Calculated properties

With r2SCAN, we obtain for La2ScNiRh2Sn3 [Amm2, no. 38] a L* value of 77, an a* coordinate in CIELAB color space of 2, a b* (CIELAB color) of 0.00 and a CIELAB chroma of 2.